Simulation summary

SevenNet-l3i5 (machine-learned potential) predicts that rhombohedral InSbF6 (R-3) has a second-order elastic constant C44 of 5.31 GPa, an isotropic Poisson ratio (VRH) of 0.324, an isotropic aggregate V_P of 2.280 km/s, a v_t (polycrystal) of 1.163 km/s and a Debye temperature (elastic) of 150.2 K.
DFT-HSE06 predicts that orthorhombic SiN (Pnnm) has a computed minimum direct band gap of 3.394 eV, a Hill shear modulus of 96.23 GPa, an E_VRH of 244.0 GPa, an isotropic Poisson ratio (VRH) of 0.268, an isotropic aggregate V_P of 10.39 km/s and a v_t (polycrystal) of 5.850 km/s.